Calculated properties

[r²SCAN+rVV10, harmonic, at constant volume] NaCd2InTe4 [I-42m]: harmonic heat capacity at 298 K by r2SCAN = 193.6 J/(mol K)
[r2SCAN] TaZn [P4/mmm]: energy above hull = 100 meV/atom, cohesive energy = 4.76 eV/atom, states at Fermi level = 0.60 per eV per atom, unenhanced Sommerfeld coefficient = 2.84 mJ/(mol K²), density = 12.81 g/cm³, formation energy with spin-orbit coupling = -0.045 eV/atom
[PBEsol+DMFT at 600 K with a fixed double counting] Ti6GaSb [Pm-3]: magnetic ions' share of the states at the poorer edge of the gap by DMFT, taken as 0 if there is no gap or a wide band sets it = 0.00 %, electronic heat capacity coefficient by DMFT = 36.32 mJ/(mol K²)
[r²SCAN+rVV10] La3Sb2Te [P-3m1]: energy above hull = 7 meV/atom, cohesive energy = 5.13 eV/atom, states at Fermi level = 0.34 per eV per atom, unenhanced Sommerfeld coefficient = 4.80 mJ/(mol K²), density = 6.32 g/cm³, formation energy with spin-orbit coupling = -1.666 eV/atom
[r²SCAN+rVV10] Y4SbSe2 [Cmcm]: energy above hull = 30 meV/atom, cohesive energy = 5.21 eV/atom, states at Fermi level = 0.55 per eV per atom, unenhanced Sommerfeld coefficient = 9.03 mJ/(mol K²), density = 5.70 g/cm³, formation energy with spin-orbit coupling = -1.561 eV/atom
[r²SCAN, harmonic] alpha-bismuth triborate (BiB3O6) [C2]: ratio of the lowest phonon gap's upper edge to its lower (1 if there is no gap) by r2SCAN = 1.02, zero-point energy by r2SCAN = 112.2 meV per atom, vibrational entropy at 298 K by r2SCAN = 149 J/(mol K)
[r2SCAN] RuGa3 [P42/mnm]: isochoric heat capacity (50 K) = 28.8 J/(mol K), isochoric heat capacity (100 K) = 62.4 J/(mol K), isochoric heat capacity (200 K) = 86.8 J/(mol K), isochoric heat capacity (298 K) = 93.6 J/(mol K), isochoric heat capacity (600 K) = 98.0 J/(mol K), isochoric heat capacity (1000 K) = 99.2 J/(mol K)
[r2SCAN] LaRhGeSi2 [I4mm]: energy above hull = 0.0 meV/atom, cohesive energy = 5.36 eV/atom, states at Fermi level = 0.33 per eV per atom, unenhanced Sommerfeld coefficient = 3.90 mJ/(mol K²), density = 6.60 g/cm³
[r2SCAN] CaLu2O4 [Fd-3m]: vibrational entropy (50 K) = 11.9 J/(mol K), vibrational entropy (100 K) = 40.6 J/(mol K), vibrational entropy (200 K) = 102.2 J/(mol K), vibrational entropy (298 K) = 154.7 J/(mol K), vibrational entropy (600 K) = 263.9 J/(mol K), vibrational entropy (1000 K) = 350.0 J/(mol K)
[r2SCAN] Ta3V8Al [R3m]: energy above hull = 102 meV/atom, cohesive energy = 5.48 eV/atom, states at Fermi level = 1.04 per eV per atom, unenhanced Sommerfeld coefficient = 29.4 mJ/(mol K²), density = 9.17 g/cm³, formation energy with spin-orbit coupling = -0.083 eV/atom
[PBEsol+DMFT] HfAuNi4 [F-43m]: electronic heat capacity coefficient γ = 13.368 mJ/(mol K²)
[r²SCAN+rVV10] InSnBi [I4mm]: energy above hull = 154 meV/atom, cohesive energy = 2.76 eV/atom, states at Fermi level = 0.51 per eV per atom, unenhanced Sommerfeld coefficient = 3.57 mJ/(mol K²), density = 8.77 g/cm³, formation energy with spin-orbit coupling = 0.129 eV/atom
[r2SCAN] FeCoSi [P6_3/mmc]: energy above hull = 142 meV/atom, cohesive energy = 4.93 eV/atom, states at Fermi level = 0.63 per eV per atom, unenhanced Sommerfeld coefficient = 4.47 mJ/(mol K²), density = 7.12 g/cm³
[r2SCAN] Y2ScSnC [P4/mmm]: energy above hull = 19 meV/atom, cohesive energy = 5.43 eV/atom, states at Fermi level = 0.47 per eV per atom, unenhanced Sommerfeld coefficient = 5.50 mJ/(mol K²), density = 5.39 g/cm³, formation energy with spin-orbit coupling = -0.801 eV/atom
[r2SCAN] Pd14GaGe [Amm2]: energy above hull = 66 meV/atom, cohesive energy = 4.19 eV/atom, states at Fermi level = 1.04 per eV per atom, unenhanced Sommerfeld coefficient = 39.0 mJ/(mol K²), density = 11.37 g/cm³
[r²SCAN+rVV10] Sr4P2Te [Fd-3m]: vibrational entropy (50 K) = 46.9 J/(mol K), vibrational entropy (100 K) = 116.2 J/(mol K), vibrational entropy (200 K) = 217.0 J/(mol K), vibrational entropy (298 K) = 282.1 J/(mol K), vibrational entropy (600 K) = 401.8 J/(mol K), vibrational entropy (1000 K) = 490.0 J/(mol K)
[a learned potential, quasi-harmonic to first order, at constant pressure, on a structure that the potential relaxed and DFT didn't] Sc9W11Ge4Si12 [Pm]: heat capacity at constant pressure at 300 K by a learned potential = 799 J/(mol K)
[r2SCAN] ZrTa5 [Cmmm]: energy above hull = 107 meV/atom, cohesive energy = 7.48 eV/atom, states at Fermi level = 1.46 per eV per atom, unenhanced Sommerfeld coefficient = 20.70 mJ/(mol K²), density = 14.71 g/cm³, formation energy with spin-orbit coupling = 0.096 eV/atom
[PBEsol+DMFT] BeFe2Si [Fm-3m]: electronic heat capacity coefficient γ = 15.392 mJ/(mol K²)
[PET-OMAD-S (machine-learned potential)] Ti2TaBi [P4/mmm]: entropy at 298.15 K = 144.88 J/(mol K)
[r2SCAN] Nd5Cu5O13 [P2/m]: energy above hull = 51 meV/atom, states at Fermi level = 0.12 per eV per atom, unenhanced Sommerfeld coefficient = 6.4 mJ/(mol K²), density = 7.69 g/cm³, net moment without 4f moments = 0.00 μB per formula unit
[r2SCAN] Mg5Pd2ZnIn2 [P4/mbm]: energy above hull = 105 meV/atom, cohesive energy = 2.61 eV/atom, states at Fermi level = 0.30 per eV per atom, unenhanced Sommerfeld coefficient = 7.0 mJ/(mol K²), density = 5.35 g/cm³
[PBEsol+DMFT] TiAg [P4/mmm]: electronic heat capacity coefficient γ = 8.470 mJ/(mol K²)
[r2SCAN] Y10RuIn3 [P63/mmc]: energy above hull = 4 meV/atom, cohesive energy = 4.32 eV/atom, states at Fermi level = 0.77 per eV per atom, unenhanced Sommerfeld coefficient = 25.3 mJ/(mol K²), density = 5.48 g/cm³
[r2SCAN] SrAg2 [Imma]: vibrational entropy (50 K) = 27.3 J/(mol K), vibrational entropy (100 K) = 65.7 J/(mol K), vibrational entropy (200 K) = 113.7 J/(mol K), vibrational entropy (298 K) = 142.8 J/(mol K), vibrational entropy (600 K) = 194.4 J/(mol K), vibrational entropy (1000 K) = 232.5 J/(mol K)
[r2SCAN] TiCo4Ir [F-43m]: energy above hull = 73 meV/atom, cohesive energy = 5.36 eV/atom, states at Fermi level = 0.69 per eV per atom, unenhanced Sommerfeld coefficient = 9.72 mJ/(mol K²), density = 10.87 g/cm³, formation energy with spin-orbit coupling = -0.245 eV/atom
[r²SCAN+rVV10] non-crystalline Hf0.6Zr0.28Si0.12Ox (remark: a learned potential made the glass): vibrational entropy at 300 K = 2.29 k_B per atom, zero-point energy = 72.2 meV/atom
[r2SCAN] CoNi5As [P4/mmm]: energy above hull = 65 meV/atom, cohesive energy = 4.46 eV/atom, states at Fermi level = 0.58 per eV per atom, unenhanced Sommerfeld coefficient = 9.59 mJ/(mol K²), density = 8.65 g/cm³
[a learned potential, harmonic, on a structure that the potential relaxed and DFT didn't] V6RhCu [Pm-3]: ratio of the lowest phonon gap's upper edge to its lower (1 if there is no gap) by a learned potential = 1, zero-point energy by a learned potential = 38.4 meV per atom, vibrational entropy at 298 K by a learned potential = 217.6 J/(mol K)
[r2SCAN] amorphous Ni65Ta30B5 (remark: a learned potential made the glass; some cells are partly ordered): states at Fermi level = 0.74 per eV per atom, bare Sommerfeld coefficient = 2.0 ×10⁻⁴ k_B/K per atom
[r2SCAN] FeZr6N4 [Cmcm]: energy above hull = 26 meV/atom, cohesive energy = 6.72 eV/atom, states at Fermi level = 0.38 per eV per atom, unenhanced Sommerfeld coefficient = 9.8 mJ/(mol K²), density = 7.13 g/cm³
[PBEsol+DMFT] Zr6CuGaGe [P-6]: electronic heat capacity coefficient γ = 24.381 mJ/(mol K²)